Simulation summary

| Crystal | Space group | Case | Theory | Remark | Result |
|---|---|---|---|---|---|
| BiScO4 | No. 65 | valence-band holes | HSE06+SOC | - | Seebeck coefficient at 600 K (doping 1e+18 per cm³) 656 μV/K; Seebeck coefficient at 600 K (doping 1e+19 per cm³) 459 μV/K; Seebeck coefficient at 600 K (doping 1e+20 per cm³) 265 μV/K; Seebeck coefficient at 600 K (doping 1e+21 per cm³) 107 μV/K |
| NaScGe2O6 | C2/c | holes | r²SCAN+SOC | - | Seebeck coefficient at 600 K (doping 1e+18 per cm³) 804 μV/K; Seebeck coefficient at 600 K (doping 1e+19 per cm³) 605 μV/K; Seebeck coefficient at 600 K (doping 1e+20 per cm³) 408 μV/K; Seebeck coefficient at 600 K (doping 1e+21 per cm³) 216 μV/K |
| GaH2P3O10·2H2O | No. 13 | electrons in the conduction band | HSE06+SOC | - | Seebeck coefficient at 600 K (doping 1e+18 per cm³) -496 μV/K; Seebeck coefficient at 600 K (doping 1e+19 per cm³) -300 μV/K; Seebeck coefficient at 600 K (doping 1e+20 per cm³) -126 μV/K |
| chalcopyrite ZnGeAs2 | - | valence-band holes | r²SCAN+SOC | The undoped crystal's own electrons and holes change the coefficient by 10 μV/K or more up to 10¹⁹ per cm³ at 900 K, and the second set's often at heavier doping and lower temperature too. Those values hang on the gap, and on giving electrons and holes the same relaxation time. r2SCAN usually makes a gap too narrow. HSE06 gives these bands a gap of 0.96 eV | Seebeck coefficient at 600 K (doping 1e+18 per cm³) 529 μV/K; Seebeck coefficient at 600 K (doping 1e+19 per cm³) 343 μV/K; Seebeck coefficient at 600 K (doping 1e+20 per cm³) 177 μV/K; Seebeck coefficient at 600 K (doping 1e+21 per cm³) 72 μV/K |
| FeAsS | No. 14 | valence-band holes | r²SCAN+SOC | The undoped crystal's own electrons and holes change the coefficient by 10 μV/K or more up to 10¹⁸ per cm³ at 600 K and up to 10²⁰ at 900 K, and the second set's often at heavier doping and lower temperature too. Those values, of which some even have their sign reversed, hang on the gap, and on giving electrons and holes the same relaxation time. r2SCAN usually makes a gap too narrow | Seebeck coefficient at 600 K (doping 1e+18 per cm³) 622 μV/K; Seebeck coefficient at 600 K (doping 1e+19 per cm³) 623 μV/K; Seebeck coefficient at 600 K (doping 1e+20 per cm³) 428 μV/K; Seebeck coefficient at 600 K (doping 1e+21 per cm³) 231 μV/K |
| Pb4SeBr6 | Imm2 | holes | r²SCAN+SOC | - | Seebeck coefficient at 600 K (doping 1e+18 per cm³) 781 μV/K; Seebeck coefficient at 600 K (doping 1e+19 per cm³) 582 μV/K; Seebeck coefficient at 600 K (doping 1e+20 per cm³) 384 μV/K |
| LiNdGe | No. 189 | valence-band holes | HSE06 hybrid DFT | - | Seebeck coefficient at 600 K (doping 1e+18 per cm³) -38 μV/K; Seebeck coefficient at 600 K (doping 1e+20 per cm³) 82 μV/K; Seebeck coefficient at 600 K (doping 1e+21 per cm³) 94 μV/K |
| LiInSiO4 | Pnma | electrons | r²SCAN+SOC | - | Seebeck coefficient at 600 K (doping 1e+18 per cm³) -472 μV/K; Seebeck coefficient at 600 K (doping 1e+19 per cm³) -277 μV/K; Seebeck coefficient at 600 K (doping 1e+20 per cm³) -109 μV/K |
| BaAg2GeSe4 | No. 23 | valence-band holes | HSE06+SOC | - | Seebeck coefficient at 600 K (doping 1e+18 per cm³) 457 μV/K; Seebeck coefficient at 600 K (doping 1e+19 per cm³) 263 μV/K; Seebeck coefficient at 600 K (doping 1e+20 per cm³) 101 μV/K |
| InGaSnF6 | No. 156 | electrons in the conduction band | r²SCAN+SOC | - | Seebeck coefficient at 600 K (doping 1e+18 per cm³) -572 μV/K; Seebeck coefficient at 600 K (doping 1e+19 per cm³) -376 μV/K; Seebeck coefficient at 600 K (doping 1e+20 per cm³) -199 μV/K; Seebeck coefficient at 600 K (doping 1e+21 per cm³) -86 μV/K |
| Al2BiSb | No. 122 | valence-band holes | HSE06+SOC | - | Seebeck coefficient at 600 K (doping 1e+18 per cm³) 506 μV/K; Seebeck coefficient at 600 K (doping 1e+19 per cm³) 310 μV/K; Seebeck coefficient at 600 K (doping 1e+20 per cm³) 136 μV/K |
| AgMg2F5 | No. 63 | electrons in the conduction band | r²SCAN+SOC | - | Seebeck coefficient at 600 K (doping 1e+18 per cm³) -514 μV/K; Seebeck coefficient at 600 K (doping 1e+19 per cm³) -318 μV/K; Seebeck coefficient at 600 K (doping 1e+20 per cm³) -140 μV/K |